Calculated properties

With DFT (r2SCAN), we obtain for BaPd2InSn (space group P4/nmm) a unit cell volume (Z = 2) of 246.2 Å³.

With DFT (r2SCAN), we obtain for calcium cobalt arsenide (CaCo2As2) (space group I4/mmm) a cell volume of 162.0 Å³, a number of formula units Z of 2 and a volume per atom of 16.20 Å³.

Calculations on ZrSn2S3Se3 (space group P3m1) with r2SCAN+D3(BJ) yield a unit cell volume (Z = 1) of 219.9 Å³.

Calculations on Li2Au3Sn (space group P-3m1) with DFT (r2SCAN) yield a unit cell volume (6 atoms) of 100.8 Å³.

With PET-OMAD-S (machine-learned potential), we obtain for Ba4GeBr4 (space group P-1) a unit cell volume (Z = 1) of 383.2 Å³.

Calculations on thulium rhodium boride (TmRh3B) (space group Pm-3m) with DFT (r2SCAN) yield a cell volume (Z = 1) of 71.20 Å³ and a volume per atom of 14.24 Å³.

Calculations on NpCl4 (neptunium(IV) chloride) (space group I4_1/amd) with SevenNet-0 (machine-learned potential) yield a cell volume (Z = 4) of 534.2 Å³.

With DFT (r2SCAN), we obtain for potassium tin antimonide (KSnSb) (space group P6_3mc) a unit cell volume of 221.2 Å³ and a number of atoms in the cell of 6.